Crystal & Space group & System & Method & Remark & Result \\
\hline
calcite-type InBO3 & R-3c & temperature: 300 & DFT (r2SCAN) & - & lattice thermal conductivity along the c axis at room temperature (BTE, r2SCAN) 16.59 W/(m K) \\
Ba$_3$Ti$_2$S$_6$ & I4/mmm & - & rev-vdW-DF2 & - & average DOS within approximately ±0.4 eV of the Fermi level 0.633 states/eV per atom; spin polarization near the Fermi level 11.59 %; maximum local spin moment 0.149 μ_B \\
La$_2$Pd$_5$Zn$_4$ & Fmmm & - & DFT (r2SCAN) & - & C44 24.8 GPa; C55 37.1 GPa; C66 34.1 GPa \\
Na$_3$Tl$_3$OsO$_8$ & C2/m & - & DFT (r2SCAN) & - & calculated bandgap energy 0.48 eV \\
KCoRhF6 & P312 & - & r2SCAN+U & - & density-of-states mass of conduction electrons 14 m_0; N$_C$ (300 K) 1.3e+21 per cm³; energy separation to the next conduction band of the same spin 0.00 eV; absolute energy difference between the majority- and minority-spin conduction band edges 0.02 eV; hole mass 40 m_0; density-of-states mass m$_d$* for holes 28 m_0 \\
CuRuY$_{2}$C & P4/mmm & - & DFT (r2SCAN) & - & unscreened Drude plasma frequency ħω_p 4.36 eV; minimum Drude plasma frequency over polarization directions 3.62 eV; lowest volume plasmon energy E$_p$ 7.91 eV; α$_s$ (opaque sample) 47 %; VLT (10 nm film) 31 %; spectral extent of optical hyperbolicity 0.00 eV \\
Sc$_2$SiS & R$\bar{3}$m & - & DFT (r2SCAN) & - & bulk modulus B 86 GPa \\
Bi$_4$V$_2$O$_{11}$ & P2$_1$/c & - & DFT (r2SCAN) & - & calculated bandgap energy 2.67 eV \\
Sr2Pd4Ga3Al & P-4m2 & - & DFT (r2SCAN) & - & electron occupation of the 3p subshell per aluminum atom 2.1; E$_F$-referenced center of mass of the occupied Al 3p partial DOS -2.82 eV \\
Rh$_3$Ge$_2$Sb & P6/mmm & - & vdW-DF-cx & - & magnetic moment 0.00 μ_B/atom \\
ZrTi$_3$C$_2$S$_2$ & P3m1 & - & DFT (r2SCAN) & - & Ti–C nearest-neighbor distance 2.17 Å; Zr–C nearest-neighbor distance 2.29 Å; Ti–S nearest-neighbor distance 2.52 Å \\
Sr2YBiCu2O7 & Ima2, No. 46 & - & r2SCAN+U & - & average Bader volume per Sr atom 16.9 Å3; average Bader volume per Y atom 11.8 Å3; average Bader volume per Bi atom 21.6 Å3; average Bader volume per Cu atom 9.4 Å3; average Bader volume per O atom 13.5 Å3 \\
stannite-type Cu$_2$HgSiTe$_4$ & - & (0 0 1)-oriented surface, sites: 1 & the study of adsorption in the RPA (on RPBE's orbitals and r2SCAN's structures) & - & CO adsorption energy E$_{ads}$ calculated within the random-phase approximation (RPA) -0.36 eV \\
RaSO$_4$ & Pnma & - & DFT (r2SCAN) & - & average Bader volume per Ra atom 27.1 Å3; average Bader volume per S atom 3.5 Å3; average Bader volume per O atom 15.6 Å3 \\
Mg$_2$Cd$_2$STe$_3$ & Cm & - & r2SCAN+D4 & - & effective mass of electrons 0.18 m_0 \\
AcI$_3$ & P6$_3$/m & - & r2SCAN+rVV10 & - & Ac-site V$_{zz}$ -6.07 ×10²¹ V/m²; asymmetry parameter of the electric field gradient at Ac 0.00; I-site V$_{zz}$ -12.7 ×10²¹ V/m²; asymmetry parameter of the electric field gradient at I 0.51; modulus of the iodine nuclear quadrupole coupling e²Qq/h 211 MHz; highest I NQR frequency 60.3 MHz \\
BaLaAgSe$_3$ & Cmcm & (0 0 1)-oriented surface, outermost layer half a layer of BaAgSe, subsurface Se & r2SCAN+rVV10 & - & perpendicular relaxation of the outermost barium atoms away from the slab's central plane -0.63 Å; perpendicular relaxation of the outermost selenium atoms away from the slab's central plane 0.14 Å; perpendicular relaxation of the outermost silver atoms away from the slab's central plane -0.21 Å \\
MgPtAu6 & C2/m & neutral Au-on-Pt antisite, 32-atom cell & DFT (r2SCAN) & - & average DOS within approximately ±0.4 eV of the Fermi level 0.303 states/eV per atom \\
YCoZn & Pnma & - & DFT (r2SCAN) & - & Y-site V$_{zz}$ 2.72 ×10²¹ V/m²; asymmetry parameter of the electric field gradient at Y 0.03; Co-site V$_{zz}$ -1.09 ×10²¹ V/m²; asymmetry parameter of the electric field gradient at Co 0.95; modulus of the cobalt nuclear quadrupole coupling e²Qq/h 11.1 MHz; highest Co NQR frequency 2.14 MHz \\
TiCuGa & Imma & - & DFT (r2SCAN) & - & reflectivity at 450 nm 45 %; reflectivity at 550 nm 51 %; reflectivity at 633 nm 54 %; reflectivity at 650 nm 55 % \\
ZnAl2GeN4 & Pmn21 & carriers: both & a thermal average over PBEsol's bands (fitted to HSE06's) & - & conduction-band conductivity mass m*$_σ$ based on HSE06 band energies 0.281 m_0; hole conductivity effective mass (HSE06 bands) 1.650 m_0 \\
Zr2GaSb3 & P-4m2 & - & DFT-PBEsol & - & basal-plane ρλ 15.76 10⁻¹⁶ Ω m²; ρλ along the c-axis 94.21 10⁻¹⁶ Ω m²; Poisson's ratio ν$_H$ in the Hill approximation 0.216; polycrystalline longitudinal elastic wave velocity v$_l$ 5.014 km/s; aggregate shear-wave velocity V$_S$ 3.017 km/s; Debye temperature derived from elastic moduli 355.2 K \\
Tl$_2$CrHf$_2$S$_6$ & C2/m & - & DFT (r2SCAN) & - & ΔH$_f$ -1.30 eV/atom \\
Ag$_2$HgGeTe$_3$S & Cm & - & r2SCAN+SOC & The undoped crystal's own electrons and holes change the coefficient by 10 μV/K or more up to 10¹⁹ per cm³ at 600 K and up to 10²⁰ at 900 K, and the second set's often at heavier doping and lower temperature too. Those values, of which some even have their sign reversed, hang on the gap, and on giving electrons and holes the same relaxation time. r2SCAN usually makes a gap too narrow. HSE06 gives these bands a gap of 0.62 eV & undoped electrical conductivity normalised by relaxation time τ (third principal axis, 300 K) 0.0028 ×10¹⁸ per Ω m s; undoped electrical conductivity normalised by relaxation time τ (third principal axis, 600 K) 0.16 ×10¹⁸ per Ω m s; undoped electrical conductivity normalised by relaxation time τ (third principal axis, 900 K) 0.85 ×10¹⁸ per Ω m s \\